VFeRuSi (F-43m, #216) by DFT-r2SCAN → net moment per formula unit 0.00 μB